Calculated properties

| formula | space group | functional | result |
|---|---|---|---|
| IrInO4 | I41md | rMS-RPBEl | unit-cell volume 289.8 Å³; number of atoms in the cell 24 |
| RbAlS2 | Ama2 | SevenNet-0+D3(BJ) (machine-learned potential) | cell volume V 488.4 Å³; number of formula units Z 4 |
| Cd3ZnTe4 | P-43m | r²SCAN+rVV10 | cell volume V 263.0 Å³; number of formula units Z 1 |
| Zr2TiO6 | P42/mnm | HSE06 | volume of the conventional unit cell 214.0 Å³; number of atoms in the cell 18 |